r²SCAN predicts that ordered AgTe0.5S0.5 (P21) has a density of states effective mass for electrons of 0.70 m_e, an effective density of states at the conduction band edge at room temperature of 1.5e+19 cm^-3, an energy difference between the first and second conduction bands of 0.00 eV, a hole effective mass of 0.68 m_e, an effective hole mass for density of states calculations of 1.1 m_e and an effective density of states in the valence band at room temperature of 3e+19 cm^-3.